Cu3Te4 (C2/m) by r²SCAN+rVV10 -> compression modulus 30 GPa
triclinic C6H12AgN2O8 (P-1), under 4 GPa pressure by r²SCAN+D3(BJ) -> longest H–neighbour distance in the first coordination sphere 1.089 Å, volumetric strain -13.38 %